Computed values

r2SCAN, for the best-conducting or the mean polarisation predicts that BaCuGe in P63/mmc (remark: above a zero of ε1 at 0.89 eV that is too damped to count) has a lowest plasmon excitation energy (polarization-averaged or polarized along the best-conducting direction) of 2.78 eV.